1. MgGaAlSe₂S₂ (space group C2): r²SCAN unit cell volume 332.5 Å³, number of formula units Z 2
2. WNbS₂Se₂ (space group P6̄m2): rVV10 unit cell volume 124.0 Å³, number of formula units Z 1, volume per atom 20.66 Å³
3. Sb₂S₂Te (space group R3m): r2SCAN+rVV10 unit cell volume (hexagonal axes) 402.9 Å³, number of atoms in the cell 15, volume per atom 26.86 Å³
4. BiMoO₄ (space group Pna2₁): r²SCAN unit cell volume (24 atoms) 323.5 Å³
5. CdIn2Se4 (space group I-42m): GGA-PBE unit cell volume (Z = 2) 418.5 Å³
6. AgCuMn₂As₂ (space group Pm): GGA-PBE unit cell volume (12 atoms) 192.9 Å³, volume per atom 16.08 Å³
7. InGa₅PSb₅ (space group P3m1): vdW-DF2 unit cell volume 389.0 Å³, number of formula units Z 1
8. K₃TmOs₂O₉ (space group P3̄m1): r²SCAN unit cell volume 192.3 Å³, number of formula units Z 1, volume per atom 12.82 Å³